Simulation summary

- tetragonal Pd2SrSi2 [I4/mmm, No. 139], Va_Si⁰, Si-rich regime: DFT-r2SCAN unrelaxed formation energy 1.92 eV, change of net moment 0.0 μB
- cubic Zn4P6N12S [I-43m, No. 217], Va_P⁰, P-rich regime: DFT-r2SCAN unrelaxed formation energy 13.42 eV, change of net moment 1 μB
- cubic PtFe3N [Pm-3m, No. 221], Va_Fe⁰, Fe-rich regime: DFT-r2SCAN unrelaxed formation energy 1.24 eV, change of net moment -1.8 μB
- CaSc2O4 [Pnma], neutral Ca vacancy, Ca-rich: DFT-r2SCAN unrelaxed formation energy 10.48 eV
- BaAgP3O9 [P212121], neutral P vacancy, site 4a at 0.11 0.65 0.64, P-rich: DFT-r2SCAN unrelaxed formation energy 15.04 eV, change of net moment 1 μB
- cubic Al3Co20B6 [Fm-3m, No. 225], Va_Al⁰, 4a position, fractional coordinates 0, 0, 0, aluminum-rich environment: DFT-r2SCAN unrelaxed formation energy 2.13 eV, change of net moment 3 μB
- monoclinic Sb2AsSe2 [C2/m, No. 12], Va_Sb⁰, Wyckoff 4i, x = 0.29, y = 0, z = 0.84, antimony-rich growth: r²SCAN+rVV10 (remark: ends as Se on Sb's site beside a vacancy of Se) unrelaxed formation energy 2.52 eV
- CuInGeS4 [I-4], neutral In vacancy, In-rich: DFT-r2SCAN unrelaxed formation energy 4.59 eV